r2SCAN+rVV10 gives RbSrPS4 (P21/m) an average QTAIM atomic volume of Rb of 28.2 Å^3, an average QTAIM atomic volume of Sr of 18.7 Å^3, an average QTAIM atomic volume of P of 9.9 Å^3 and an average QTAIM atomic volume of S of 32.2 Å^3.
DFT-r2SCAN gives trigonal AlMgAgF6 (P-31c, No. 163) an average QTAIM atomic volume of Ag of 20.3 Å^3, an average QTAIM atomic volume of Mg of 4.5 Å^3, an average QTAIM atomic volume of Al of 3.0 Å^3 and an average QTAIM atomic volume of F of 14.6 Å^3.
DFT-r2SCAN predicts that orthorhombic Y2Si (Cmcm, No. 63) has an average QTAIM atomic volume of Y of 21.0 Å^3 and an average QTAIM atomic volume of Si of 36.4 Å^3.
DFT-r2SCAN predicts that monoclinic ordered MgTa0.5Nb0.5N2 (P2/m, No. 10) has an average QTAIM atomic volume of Mg of 4.6 Å^3, an average QTAIM atomic volume of Ta of 10.2 Å^3, an average QTAIM atomic volume of Nb of 10.5 Å^3 and an average QTAIM atomic volume of N of 13.3 Å^3.
r2SCAN+rVV10 gives monoclinic NpAcCs2Se4 (P2/m, No. 10) an average QTAIM atomic volume of Cs of 39.4 Å^3, an average QTAIM atomic volume of Ac of 26.0 Å^3, an average QTAIM atomic volume of Np of 23.2 Å^3 and an average QTAIM atomic volume of Se of 40.3 Å^3.
DFT-r2SCAN predicts that trigonal Nb4Ba5O15 (P-3m1, No. 164) has an average QTAIM atomic volume of Ba of 21.8 Å^3, an average QTAIM atomic volume of Nb of 9.2 Å^3 and an average QTAIM atomic volume of O of 13.3 Å^3.
r2SCAN+U predicts that orthorhombic Cr2MnBiO8 (Cmmm, No. 65) has an average QTAIM atomic volume of Bi of 12.2 Å^3, an average QTAIM atomic volume of Mn of 6.7 Å^3, an average QTAIM atomic volume of Cr of 7.3 Å^3 and an average QTAIM atomic volume of O of 11.6 Å^3.
DFT-r2SCAN predicts that monoclinic BaBOF3 (P21/c, No. 14) has an average QTAIM atomic volume of Ba of 23.1 Å^3, an average QTAIM atomic volume of B of 1.1 Å^3, an average QTAIM atomic volume of O of 13.5 Å^3 and an average QTAIM atomic volume of F of 13.4 Å^3.
DFT-r2SCAN gives hexagonal InTi4AsN2 (P-6m2, No. 187) an average QTAIM atomic volume of Ti of 9.7 Å^3, an average QTAIM atomic volume of In of 25.6 Å^3, an average QTAIM atomic volume of As of 20.4 Å^3 and an average QTAIM atomic volume of N of 12.1 Å^3.
DFT-r2SCAN predicts that tetragonal InPd5P (P4/mmm, No. 123) has an average QTAIM atomic volume of Pd of 16.3 Å^3, an average QTAIM atomic volume of In of 14.8 Å^3 and an average QTAIM atomic volume of P of 12.5 Å^3.
r2SCAN+rVV10 gives (NH4)2MgF4 (P21/c) an average QTAIM atomic volume of N of 14.7 Å^3, an average QTAIM atomic volume of H of 2.3 Å^3, an average QTAIM atomic volume of Mg of 4.5 Å^3 and an average QTAIM atomic volume of F of 14.4 Å^3.
DFT-r2SCAN gives Y3AgAl2 (P4/mmm) an average QTAIM atomic volume of Y of 17.6 Å^3, an average QTAIM atomic volume of Ag of 28.9 Å^3 and an average QTAIM atomic volume of Al of 30.1 Å^3.
DFT-r2SCAN gives NbZn (P4/mmm) an average QTAIM atomic volume of Nb of 16.1 Å^3 and an average QTAIM atomic volume of Zn of 15.6 Å^3.
DFT-r2SCAN predicts that cubic SnSr2 (Fm-3m, No. 225) has an average QTAIM atomic volume of Sr of 25.8 Å^3 and an average QTAIM atomic volume of Sn of 76.9 Å^3.
DFT-r2SCAN gives orthorhombic Al3PtLa2CaGe2 (Amm2, No. 38) an average QTAIM atomic volume of Ca of 13.7 Å^3, an average QTAIM atomic volume of La of 22.2 Å^3, an average QTAIM atomic volume of Pt of 36.2 Å^3, an average QTAIM atomic volume of Al of 14.1 Å^3 and an average QTAIM atomic volume of Ge of 30.5 Å^3.
r2SCAN+rVV10 predicts that monoclinic Ca5SrPo6 (C2/m, No. 12) has an average QTAIM atomic volume of Sr of 20.5 Å^3, an average QTAIM atomic volume of Ca of 15.5 Å^3 and an average QTAIM atomic volume of Po of 54.1 Å^3.
DFT-r2SCAN predicts that tetragonal SnAlTi2 (I-4m2, No. 119) has an average QTAIM atomic volume of Ti of 12.8 Å^3, an average QTAIM atomic volume of Al of 18.7 Å^3 and an average QTAIM atomic volume of Sn of 26.2 Å^3.
r2SCAN+rVV10 predicts that triclinic C20H31N8O11V3Zn2 (P1, No. 1) has an average QTAIM atomic volume of Zn of 10.9 Å^3, an average QTAIM atomic volume of V of 7.8 Å^3, an average QTAIM atomic volume of C of 9.0 Å^3, an average QTAIM atomic volume of O of 18.5 Å^3, an average QTAIM atomic volume of N of 11.7 Å^3 and an average QTAIM atomic volume of H of 5.8 Å^3.
r2SCAN+rVV10 predicts that orthorhombic tin(IV) fluoride (SnF4) (Cmmm, No. 65) has an average QTAIM atomic volume of Sn of 9.7 Å^3 and an average QTAIM atomic volume of F of 13.3 Å^3.
DFT-r2SCAN predicts that tetragonal Al2RhNiLa (P4/nmm, No. 129) has an average QTAIM atomic volume of La of 21.2 Å^3, an average QTAIM atomic volume of Ni of 25.4 Å^3, an average QTAIM atomic volume of Rh of 24.2 Å^3 and an average QTAIM atomic volume of Al of 10.0 Å^3.
DFT-r2SCAN gives Ti3Zn2Al2 (Immm) an average QTAIM atomic volume of Ti of 12.9 Å^3, an average QTAIM atomic volume of Zn of 19.3 Å^3 and an average QTAIM atomic volume of Al of 16.7 Å^3.
DFT-r2SCAN predicts that rhombohedral Al10MgO16 (R3m, No. 160) has an average QTAIM atomic volume of Mg of 4.9 Å^3, an average QTAIM atomic volume of Al of 3.3 Å^3 and an average QTAIM atomic volume of O of 13.3 Å^3.
r2SCAN+rVV10 gives cubic Sc5AgTe8 (F-43m, No. 216) an average QTAIM atomic volume of Ag of 25.0 Å^3, an average QTAIM atomic volume of Sc of 12.4 Å^3 and an average QTAIM atomic volume of Te of 44.1 Å^3.
DFT-r2SCAN gives FeIr3 (Pmmn) an average QTAIM atomic volume of Fe of 9.1 Å^3 and an average QTAIM atomic volume of Ir of 15.3 Å^3.
DFT-r2SCAN gives Gd(TeO3)F (P21/m) an average QTAIM atomic volume of Gd of 14.5 Å^3, an average QTAIM atomic volume of Te of 24.6 Å^3, an average QTAIM atomic volume of O of 17.4 Å^3 and an average QTAIM atomic volume of F of 18.7 Å^3.
r2SCAN+rVV10 predicts that tetragonal CuBaSb (I41md, No. 109) has an average QTAIM atomic volume of Ba of 27.7 Å^3, an average QTAIM atomic volume of Cu of 21.0 Å^3 and an average QTAIM atomic volume of Sb of 36.7 Å^3.
r2SCAN+U gives orthorhombic MnVF5·2H2O (Imma, No. 74) an average QTAIM atomic volume of Mn of 10.1 Å^3, an average QTAIM atomic volume of V of 7.8 Å^3, an average QTAIM atomic volume of O of 17.9 Å^3, an average QTAIM atomic volume of H of 1.8 Å^3 and an average QTAIM atomic volume of F of 14.5 Å^3.
DFT-r2SCAN predicts that cubic Al12Fe (Im-3, No. 204) has an average QTAIM atomic volume of Fe of 22.9 Å^3 and an average QTAIM atomic volume of Al of 15.2 Å^3.
DFT-r2SCAN gives orthorhombic Pt3Ru3V2 (Pmmm, No. 47) an average QTAIM atomic volume of V of 9.0 Å^3, an average QTAIM atomic volume of Ru of 14.4 Å^3 and an average QTAIM atomic volume of Pt of 16.7 Å^3.
DFT-r2SCAN predicts that rhombohedral ZrTm3Na3S8 (R-3m, No. 166) has an average QTAIM atomic volume of Na of 9.3 Å^3, an average QTAIM atomic volume of Tm of 14.2 Å^3, an average QTAIM atomic volume of Zr of 12.4 Å^3 and an average QTAIM atomic volume of S of 32.4 Å^3.
DFT-r2SCAN predicts that tetragonal Zn5La4Ca (P4/mmm, No. 123) has an average QTAIM atomic volume of Ca of 15.8 Å^3, an average QTAIM atomic volume of La of 25.7 Å^3 and an average QTAIM atomic volume of Zn of 28.4 Å^3.
DFT-r2SCAN predicts that trigonal thallium hexafluorogermanate (Tl2GeF6) (P-3m1, No. 164) has an average QTAIM atomic volume of Tl of 26.9 Å^3, an average QTAIM atomic volume of Ge of 5.5 Å^3 and an average QTAIM atomic volume of F of 13.9 Å^3.